DFT results

| Formula | Symmetry | System | Theory | Result |
|---|---|---|---|---|
| Ba4OCl6 (barium oxychloride) | P63mc | - | r2SCAN+rVV10 | vibrational free energy (50 K) 25 meV/atom; vibrational free energy (100 K) 19 meV/atom; vibrational free energy (200 K) -5 meV/atom; vibrational free energy (298 K) -41 meV/atom; vibrational free energy (600 K) -194 meV/atom; vibrational free energy (1000 K) -456 meV/atom |
| CsCrAs2S7 | C2 | on the lattice of CsCrP2S7 | DFT-HSE06 | largest spin moment on one atom 2.912 μB |
| Sr3Co2RhO9 | C2 | - | r2SCAN+U shifted to the HSE06 gap | refractive index at 589 nm (along b) 2.64; refractive index at 589 nm (at 41° from a) 2.95; refractive index at 589 nm (at 40° from c) 3.29 |
| SrRuIrO6 | P312 | - | DFT-HSE06 | computed band gap 1.7 eV |